DFT results

r2SCAN+rVV10 gives amorphous 50ZrO2·30TiO2·20PbO (remark: a learned potential made the glass; this method failed its lab check; its conductivities tend to be low) an Allen-Feldman thermal conductivity at room temperature of 0.818 W/m·K and a thermal diffusivity D at room temperature of 0.347 mm²/s.
r2SCAN+rVV10 gives a-Hf0.5La0.39Si0.11O1.475N0.22 (remark: a learned potential made the glass; this method failed its lab check; its conductivities tend to be low) an Allen-Feldman thermal conductivity at room temperature of 0.706 W/m·K and a thermal diffusivity D at room temperature of 0.315 mm²/s.
r2SCAN+rVV10 predicts that a-Si48N23H29 (at.%, mass density 2.464 g cm⁻³) (remark: a learned potential made the glass; this method failed its lab check; its conductivities tend to be low) has an Allen-Feldman thermal conductivity at room temperature of 0.767 W/m·K and a thermal diffusivity D at room temperature of 0.387 mm²/s.
r2SCAN+rVV10 gives amorphous As10Se60Te30 (remark: a learned potential made the glass; this method failed its lab check; its conductivities tend to be low) an Allen-Feldman thermal conductivity at room temperature of 0.136 W/m·K and a thermal diffusivity D at room temperature of 0.109 mm²/s.